We ran PET-OMat-S (machine-learned potential) on WNbMo<sub>4</sub> [P-3m1, trigonal] and found that its shear modulus (Hill average) is 104.6 GPa, its Young's modulus (Hill average) is 274.7 GPa, its elastic constant C11 is 377.9 GPa, its elastic constant C12 is 170.1 GPa, its elastic constant C13 is 187.1 GPa and its elastic constant C33 is 357.2 GPa.

We ran r2SCAN meta-GGA on Ag<sub>2</sub>Au<sub>3</sub>Sn<sub>2</sub> [P-1, triclinic] and found that its width of hyperbolic range is 0.00 eV and its mean interband ε2 from 800 to 2500 nm is 42.

We ran r²SCAN+rVV10 on a-SiN:H (67 at.% Si, 23 at.% N and 10 at.% H, mass density 2.348 g cm⁻³) (remark: a learned potential made the glass) and found that its harmonic heat capacity (100 K) is 0.256 J/(g K), its harmonic heat capacity (150 K) is 0.425 J/(g K), its harmonic heat capacity (200 K) is 0.562 J/(g K), its harmonic heat capacity (250 K) is 0.668 J/(g K), its harmonic heat capacity (300 K) is 0.750 J/(g K) and its harmonic heat capacity (400 K) is 0.863 J/(g K).

We ran r2SCAN meta-GGA on MgCdS<sub>2</sub> [P-4m2, tetragonal] and found that its mean on site force constant (Mg) is 109 N/m, its mean on site force constant (Cd) is 98 N/m and its mean on site force constant (S) is 126 N/m.

When CaLaNi<sub>6</sub>Pd<sub>2</sub>B<sub>2</sub> [P6/mmm, hexagonal] is calculated with r2SCAN meta-GGA, the electrons per atom (filled shells, Pd 4d) is 9.3, the band centre from the Fermi level (filled shells, Pd 4d) is -3.11 eV, the electrons per atom (filled shells, B 2p) is 2.8 and the band centre from the Fermi level (filled shells, B 2p) is -4.35 eV.

When a-Ta–Si–Hf–O (20.9 at.% Ta, 5.1 at.% Si, 3.9 at.% Hf and 70.1 at.% O) is calculated with r²SCAN+rVV10 (remark: a learned potential made the glass), the density is 6.697 g/cm³, the Young's modulus is 81.791 GPa, the mean coordination of the cations is 5.330, the mean bond length is 1.923 Å and the formation energy is -3.071 eV/atom.

We ran r²SCAN+rVV10 on P6/mmm ThNi2(10-11) on R-3m B6O(01-12) and found that its shortest distance across is 1.99 Å and its interface dipole is -1.19 eV.

We ran HSE06 + SOC on holes in strontium hafnate [Imma, orthorhombic] and found that its Seebeck coefficient at 600 K (doping 1e+18 per cm³) is 826 μV/K, its Seebeck coefficient at 600 K (doping 1e+19 per cm³) is 628 μV/K, its Seebeck coefficient at 600 K (doping 1e+20 per cm³) is 430 μV/K and its Seebeck coefficient at 600 K (doping 1e+21 per cm³) is 240 μV/K.

When a Cd interstitial in CsRb<sub>2</sub>CdH<sub>5</sub> [I4/mcm, tetragonal] is calculated with r²SCAN with HSE06 band edges (remark: further charges may be stable), the transition level above valence band (+2/0) is 1.84 eV, the transition level below conduction band (+2/0) is 1.95 eV, the transition level above valence band (0/-2) is 3.21 eV and the transition level below conduction band (0/-2) is 0.58 eV.

We ran HISS on a (11-20)-oriented surface of KTbS<sub>2</sub> [R-3m, rhombohedral] (slab thickness = 4.0 Å) and found that its magnetic moment is 1.50 μB/atom.

We ran WC on Na4GaI2Cl3 [Cm] (remark: doubtful: it includes the strain energy of another functional's geometry) and found that its energy of mixing from Na4GaI5 and Na4GaCl5 in the C2/m structure is 25.47 meV/atom.

In experiments on BeO (P63mc), the surface electron affinity is 1.5 eV. We ran HSE06 hybrid DFT on a (110)-oriented surface of beta-beryllia (terminated by half a layer of Be<sub>2</sub>O<sub>2</sub>, with Be beneath, from the bulk band edges) and found that its surface electron affinity is -0.82 eV.

When Mg<sub>5</sub>Rh<sub>6</sub>Bi [Cmmm, orthorhombic] is calculated with r2SCAN meta-GGA, the colour CIELAB (L*) is 79, the colour CIELAB (a*) is 1, the colour CIELAB (b*) is 3 and the colour CIELAB (C*) is 3.

When BiGeSbO<sub>6</sub> [P312, trigonal] (temperature: 300 K) is calculated with r2SCAN meta-GGA, the lattice thermal conductivity is 6.3 W/(m K), the isotopically pure lattice thermal conductivity is 6.4 W/(m K), the lattice thermal conductivity in 100 nm grains is 4.6 W/(m K), the lattice thermal diffusivity is 2.6 mm²/s, the isochoric heat capacity is 2.43 MJ/(m³ K) and the heat capacity weighted anharmonic linewidth percent of frequency is 1.4.

We ran r2SCAN meta-GGA on ScCu<sub>4</sub>In [F-43m, cubic] and found that its mean phonon frequency is 161 cm-1, its Debye temperature of the mean phonon frequency is 308 K, its widest phonon gap is 9 cm-1, its zero point energy is 29.9 meV/atom and its isochoric specific heat at 298 K is 0.342 J/(g K).

When Sc<sub>2</sub>Pt<sub>2</sub>Ga [C2/c, monoclinic] is calculated with r2SCAN meta-GGA, the nearest neighbours (Pt–Ga) is 2.56 Å and the nearest neighbours (Sc–Pt) is 2.78 Å.